First-principles data

With r²SCAN, we obtain for Tb$_2$Cr$_2$C$_3$ [C2/m] (remark: 4f levels left out) a calculated bandgap of 0.00 eV.
With r²SCAN, we obtain for Au7Co [Fm-3m] (remark: not the ground state) a mean atomic volume of 17.0 Å³ per atom.